Calculated properties

| Compound | Symmetry | System | experimental value | Method | Remark | Result |
|---|---|---|---|---|---|---|
| CuNi2S6 | C2/m, No. 12 | at the lattice parameters of Ni2CuSe6 | - | rVV10 | - | theoretical band gap 0.00 eV |
| Pd4LaB | P6/mmm, No. 191 | - | - | r²SCAN | - | volume per atom 16.6 A^3/atom |
| Ni2PtCoFe2 | P4mm, No. 99 | (110) biaxial strain, ε∥ = -2.4%, ε⊥ = 0 | - | GGA-PBEsol | without LO-TO splitting | highest-frequency Γ mode without LO–TO splitting 317 cm-1 |
| CuNa6F12 | R-3, No. 148 | - | - | r²SCAN | - | enthalpy of formation -2.24 eV/atom |
| zinc-blende InP | F-43m | Zn on In's site next to Zn on In's site | - | HSE | the host may rearrange around Zn_In–Zn_In(0) | E_bind (positive = bound) for EF at the VBM 0.17 eV; E_bind (positive = bound) for neutral defects 0.17 eV |
| Zr0.743Hf0.257S2 | P-3m1, No. 164 | configurationally random alloy | - | HSE | - | theoretical band gap 1.70 eV |
| Zr3ScO | Pm-3m, No. 221 | - | - | r²SCAN | - | total e–ph coupling constant 0.80; proportion of the total e-ph coupling strength λ carried by the three lowest-lying branches 26 %; superconducting transition temperature 7.0 K; Tc (anisotropic) 8.1 K; critical temperature Tc estimated with McMillan's equation 7.4 K; Tc (Allen-Dynes) 7.7 K |
| Zn2RuSc2(001) surface | I4/mmm, No. 139 | Sc-terminated, with Ru beneath and, on the other side, Zn-terminated, with Zn beneath | - | r²SCAN | - | average surface energy 1.21 J m⁻²; mean direction-averaged surface stress (tensile positive) 1.4 N/m |
| UYNaS4 | Imma, No. 74 | - | - | r2SCAN+rVV10 | - | average Bader volume of Na 10.4 Å^3; average Bader volume of Y 14.6 Å^3; average Bader volume of U 20.0 Å^3; average Bader volume of S 35.4 Å^3 |
| monoclinic SrAl4O7 (100) on monoclinic Ga2O3 (100) | - | - | - | r2SCAN+rVV10 with HSE06 band edges | - | barrier height for holes going from SrAl4O7 to Ga2O3 0.350 eV; barrier height for electrons going from Ga2O3 to SrAl4O7 1.77 eV |
| W2InSi3 | P4mm | - | - | r²SCAN | doubtful: two programs disagree under PBEsol | density 10.40 g/cm³ |
| amorphous Se0.54As0.28Ge0.18 | - | - | - | r2SCAN+rVV10 | a learned potential made the glass | density 4.395 g/cm³; E-modulus 17.161 GPa; average CN 2.637; average bond distance 2.420 Å; E_form -0.103 eV/atom |
| high-temperature clinoenstatite (MgSiO3) | C2/c | Co on Mg's site, site 4e at 0 0.1 0.25 | - | r2SCAN with HSE06 band edges | further charges may be stable | zero-phonon line (ZPL) for electron capture at q = +1 4.62 eV; structural relaxation energy after a defect of charge +1 captures an electron 0.92 eV; mean phonon energy Eph for capture of an electron by the +1 charge state 93 meV; lower bound on the Huang–Rhys factor S for electron capture in charge state +1 9.8; classical energy barrier to non-radiative electron capture by the defect in charge state +1 3.75 eV; free-to-bound emission peak (radiative electron capture, initial q = +1) 3.71 eV |
| AlInAg2Te4 | I-4, No. 82 | - | - | r2SCAN+SOC | The undoped crystal's own electrons and holes change the coefficient by 10 μV/K or more up to 10¹⁸ per cm³ at 900 K, and the second set's often at heavier doping and lower temperature too. Those values hang on the gap, and on giving electrons and holes the same relaxation time. r2SCAN usually makes a gap too narrow. HSE06 gives these bands a gap of 1.32 eV | thermopower S (undoped, T = 600 K) -516 μV K⁻¹; thermopower S (undoped, T = 900 K) -327 μV K⁻¹ |
| CdSrNa2F6 | P21/c, No. 14 | - | - | r2SCAN shifted to the HSE06 gap | - | photon energy hν at the 1 per micron onset of direct absorption 7.41 eV; theoretical E_onset − Eg 0.62 eV; photon energy hν at the 10 per micron onset of direct absorption 7.91 eV; direct-transition absorption coefficient α(589 nm) 0.00 per μm; maximum theoretical PV efficiency for a 0.5-micrometer-thick absorber (direct absorption only) 0.0 % |
| La4AuIn3 | P4/mmm | - | - | r²SCAN | - | DOS at EF 0.82 per eV per atom |
| Ga2Al2PAs3 | Fmm2 | +0.75% biaxial strain in the (001) plane | - | r²SCAN | - | lowest zone-center optical phonon frequency (negative if imaginary) 98.30 cm-1; average electronic part of the relative permittivity 9.415; orientationally averaged refractive index in the long-wavelength limit 3.068 |
| Rb2Al2Sb2O7 | P-3m1 | electrons | - | HSE06+SOC | - | Seebeck coefficient (1e+18 cm⁻³ doping, 900 K) -666 μV K⁻¹; Seebeck coefficient (1e+19 cm⁻³ doping, 900 K) -468 μV K⁻¹; Seebeck coefficient (1e+20 cm⁻³ doping, 900 K) -273 μV K⁻¹; Seebeck coefficient (1e+21 cm⁻³ doping, 900 K) -101 μV K⁻¹ |
| MgB4O7 | Cmcm, No. 63 | at 300 kelvin | - | r²SCAN | - | lattice thermal conductivity (kL) 36 W/(m·K); isotopically pure lattice thermal conductivity 37 W/(m·K); lattice thermal conductivity including grain-boundary scattering (100 nm grains) 17 W/(m·K); phonon thermal diffusivity 13 mm²/s; CV per unit volume 2.70 MJ/(m³ K); heat-capacity-weighted anharmonic linewidth (% of frequency) 0.63 |
| Zn5STe4 | I-4, No. 82 | - | - | r²SCAN | - | enthalpy of formation -0.63 eV/atom |
| Ni2Fe7Y3 | R-3m, No. 166 | - | - | r²SCAN | - | saturation magnetisation μ_0M_s 1.00 T; spin polarisation at the Fermi level -49 % |
| LaIrSiP | P4/nmm | - | - | GGA-PBEsol | without LO-TO splitting | highest-frequency Γ mode without LO–TO splitting 528 cm-1 |
| Mg5Zn | Amm2 | - | - | PET-OMAD-S (machine-learned potential) | - | volume per atom 20.6 A^3/atom |
| Ga9Pd2Dy3 | Immm, No. 71 | - | - | r²SCAN | - | DOS at EF 0.17 per eV per atom |
| Zr0.1Hf0.9O2 | Pbca, No. 61 | configurationally random alloy | - | r²SCAN | - | average nearest-neighbor distance d(Hf–O) 2.15 Å; average nearest-neighbor distance d(Zr–O) 2.16 Å |
| C3H5N5 | P21/c, No. 14 | - | - | r2SCAN+rVV10 | - | enthalpy of formation -0.17 eV/atom |
| Sn4Ag2ZrHf | P4mm, No. 99 | - | - | optB88-vdW | - | electronic density of states near the Fermi level (within about 0.4 eV) 0.436 states/eV per atom |
| orthorhombic Ru2Ge3 | - | - | density = 9.23 g/cm³ (orthorhombic Ru2Ge3 type, X-ray density) | r²SCAN | - | shear modulus of elasticity 105 GPa; E-modulus 264 GPa; Poisson's ratio ν 0.26; density 9.19 g/cm³; bulk modulus of elasticity 185 GPa; universal elastic anisotropy index 0.06 |
| NpOCl2 | Immm, No. 71 | - | - | r2SCAN+rVV10 | - | magnitude of ms(Np) with SOC 2.32 Bohr magnetons |
| RhFeTl2O6 | R3, No. 146 | - | - | r2SCAN+U | - | magnitude of ms(Fe) with SOC 3.95 Bohr magnetons |
| V2CuCaBa2F14 | C2/c, No. 15 | - | - | r2SCAN+U | - | n(Ba 5p) per atom summed over filled states 6.0; centre of gravity of the occupied Ba 5p states with respect to the top of the valence band -11.58 eV; n(Cu 3d) per atom summed over filled states 9.1; centre of gravity of the occupied Cu 3d states with respect to the top of the valence band -2.40 eV; n(V 3d) per atom summed over filled states 2.9; centre of gravity of the occupied V 3d states with respect to the top of the valence band -2.41 eV |
| Ta4NbVC3 | P3m1 | - | - | HSE | - | theoretical band gap 0.00 eV |